crystal & theory & result \\
\hline
hexagonal Ti (10-10)/trigonal HfS$_{2}$ (0001) interface & r2SCAN+rVV10 & shortest film–substrate distance 2.31 angstrom; interface dipole -1.40 eV \\
NaCl-type InTe (111)/orthorhombic FeP$_{2}$ (001) interface & r2SCAN+rVV10 & shortest film–substrate distance 2.49 angstrom; interface dipole -0.80 eV \\
hexagonal WC (11-20)/rhombohedral CdCl$_{2}$ (0001) interface & r2SCAN+rVV10 & shortest film–substrate distance 2.57 angstrom; interface dipole 0.379 eV \\
TiSi$_{2}$ (021) (Cmcm)/cubic Si (110) interface & r2SCAN+rVV10 & shortest film–substrate distance 2.29 angstrom; interface dipole 0.12 eV \\
P-3m1 PtSe2(0001) on F-43m BAs(110) & r2SCAN+rVV10 & shortest film–substrate distance 2.14 angstrom; interface dipole 0.00 eV \\
tetragonal Cu$_{2}$HgSiTe$_{4}$ (110)/cuprite Cu$_{2}$O (110) interface & r2SCAN+rVV10 & shortest film–substrate distance 2.01 angstrom \\
rhombohedral RbLuSe$_{2}$ (10-14)/skutterudite CoSb$_{3}$ (110) interface & r2SCAN+rVV10 & shortest film–substrate distance 2.33 angstrom \\
cubic MgAl$_{2}$O$_{4}$ (100)/cubic ZnGa$_{2}$O$_{4}$ (100) interface, coincidence cell 2 & r2SCAN+rVV10 & shortest film–substrate distance 1.90 angstrom \\
bct In (101)/olivine-type BeAl$_{2}$O$_{4}$ (101) interface, coincidence cell 2 & r2SCAN+rVV10 & shortest film–substrate distance 2.23 angstrom; interface dipole 0.855 eV \\
CsCl-type ErMg (110)/orthorhombic Ca$_{2}$Ge (011) interface & r2SCAN+rVV10 & shortest film–substrate distance 3.03 angstrom; interface dipole 1.69 eV \\
chalcopyrite CuInTe$_{2}$ (001)/cubic GaSb (100) interface, coincidence cell 2 & r2SCAN+rVV10 & shortest cross-interface distance d$_{min}$ 2.51 angstrom \\
tetragonal BaNb$_{7}$O$_{9}$ (001)/rhombohedral AgInO$_{2}$ (01-12) interface & r2SCAN+rVV10 & shortest film–substrate distance 2.11 angstrom; interface dipole -1.58 eV \\
cubic Ca (111)/hexagonal InGaO$_{3}$ (0001) interface & r2SCAN+rVV10 & shortest film–substrate distance 2.17 angstrom; interface dipole -1.16 eV \\
P6/mmm TaB2(10-11) on Fm-3m GeTe(100) & r2SCAN+rVV10 & shortest film–substrate distance 2.21 angstrom; interface dipole 0.10 eV \\
hexagonal Ru (0001)/cubic antiperovskite Ca$_{3}$PN (110) interface & r2SCAN+rVV10 & shortest film–substrate distance 2.76 angstrom; interface dipole 2.93 eV \\
cubic Si (110)/rhombohedral CuRhO$_{2}$ (10-14) interface, coincidence cell 2 & r2SCAN+rVV10 & shortest film–substrate distance 1.67 angstrom \\
CuAu-I-type MnPt (001)/orthorhombic RuP$_{2}$ (101) interface & r2SCAN+rVV10 & shortest film–substrate distance 2.31 angstrom; interface dipole -0.48 eV \\
tetragonal FePd (001)/rhombohedral BaTiO$_{3}$ (11-20) interface & r2SCAN+rVV10 & shortest film–substrate distance 1.89 angstrom; interface dipole 0.82 eV \\
face-centered cubic Au (111)/pyrochlore-type La$_{2}$Zr$_{2}$O$_{7}$ (110) interface & r2SCAN+rVV10 & shortest film–substrate distance 2.20 angstrom; interface dipole 1.41 eV \\
cubic TaIr$_{3}$ (100)/tetragonal MgH$_{2}$ (110) interface & r2SCAN+rVV10 & shortest film–substrate distance 1.64 angstrom; interface dipole 0.788 eV \\
SiO$_{2}$ (110) (I-42d)/tetragonal Bi$_{2}$O$_{2}$Te (101) interface & r2SCAN+rVV10 & shortest film–substrate distance 1.61 angstrom \\
trigonal Te (10-10)/monoclinic Bi$_{2}$O$_{3}$ (010) interface & r2SCAN+rVV10 & shortest film–substrate distance 2.33 angstrom; interface dipole 0.61 eV \\
Cmcm Pd3S(001) on P21/c XeF3(010) & r2SCAN+rVV10 & shortest film–substrate distance 1.96 angstrom \\
hexagonal WN (10-12)/tetragonal Cu$_{2}$CdSnS$_{4}$ (001) interface & r2SCAN+rVV10 & shortest film–substrate distance 2.40 angstrom; interface dipole -0.43 eV \\
hexagonal Ru (10-11)/monoclinic Bi$_{2}$Se$_{3}$O$_{10}$ (110) interface & r2SCAN+rVV10 & shortest film–substrate distance 2.04 angstrom; interface dipole -0.00639 eV \\
orthorhombic CuSe$_{2}$ (010)/hexagonal CdSe (10-10) interface & r2SCAN+rVV10 & shortest film–substrate distance 2.75 angstrom; interface dipole -0.14 eV \\
P-421c Pd4S(110) on P63/m Si3N4(10-10) & r2SCAN+rVV10 & shortest film–substrate distance 2.15 angstrom; interface dipole -0.69 eV \\
cubic CoSi$_{2}$ (110)/cubic CaS (100) interface & r2SCAN+rVV10 & shortest film–substrate distance 2.56 angstrom; interface dipole 1.73 eV \\
Pm-3n Nb3Sn(111) on P-62m CaAgAs(10-10) & r2SCAN+rVV10 & shortest film–substrate distance 2.69 angstrom; interface dipole 0.10 eV \\
NaCl-type InTe (100)/monoclinic HfZrO$_{4}$ (001) [ferroelectric hafnia (100)] interface & r2SCAN+rVV10 & shortest film–substrate distance 2.35 angstrom; interface dipole -0.34 eV \\
orthorhombic perovskite BaTiO$_{3}$ (100)/cubic ZnGa$_{2}$O$_{4}$ (100) interface & r2SCAN+rVV10 & shortest film–substrate distance 1.82 angstrom; interface dipole 0.12 eV \\
hexagonal Ti (10-11)/monoclinic Ta$_{2}$O$_{5}$ (110) interface & r2SCAN+rVV10 & shortest film–substrate distance 1.93 angstrom; interface dipole 0.83 eV \\